Calculated properties

r2SCAN with spin–orbit coupling gives hole transport in CaCuScSeS2 (Cmcm) (remark: The undoped crystal's own electrons and holes change the coefficient by 10 μV/K or more up to 10¹⁸ per cm³ at 900 K, and the second set's often at heavier doping and lower temperature too. Those values hang on the gap, and on giving electrons and holes the same relaxation time. r2SCAN usually makes a gap too narrow. HSE06 gives these bands a gap of 1.64 eV) a 600 K Seebeck coefficient when doped to 1e+18 carriers per cubic centimeter of 655 uV/K, a 600 K Seebeck coefficient when doped to 1e+19 carriers per cubic centimeter of 458 uV/K, a 600 K Seebeck coefficient when doped to 1e+20 carriers per cubic centimeter of 268 uV/K and a 600 K Seebeck coefficient when doped to 1e+21 carriers per cubic centimeter of 102 uV/K.

r2SCAN meta-GGA gives TiCuAl4 (P4/mmm) a mass per unit volume of 3.381 g cm⁻³, a mean NN distance of 2.527 angstrom, a cell length a of 3.997 angstrom, a unit-cell edge length c of 6.745 angstrom and a mean Ti-site bond distance (CN = 8) of 2.760 angstrom.

r2SCAN meta-GGA gives Pd6Au5In (Cmmm) an electron occupation of the 4d subshell per palladium atom of 9.4, a centroid of the occupied Pd 4d PDOS (E_F = 0) of -2.20 eV, an electron occupation of the 5d subshell per gold atom of 9.7, a centroid of the occupied Au 5d PDOS (E_F = 0) of -3.91 eV, an electron occupation of the 5s subshell per indium atom of 1.1 and a centroid of the occupied In 5s PDOS (E_F = 0) of -6.22 eV.

r2SCAN meta-GGA gives MgNiCuGa (F-43m) an ε″ (interband, 3 eV) of 16 and an ε″ (interband, 5 eV) of 8.2.